- ScO2 (C2/m): r²SCAN with HSE06 band edges (remark: only lower bounds) p-type pinning energy E_pin(p) − E_VBM 0.28 eV, n-type doping limit below the CBM 2.46 eV
- half-Heusler ScNiSb (F-43m): r²SCAN with HSE06 band edges p-type pinning energy E_pin(p) − E_VBM -1.27 eV, n-type doping limit below the CBM -0.84 eV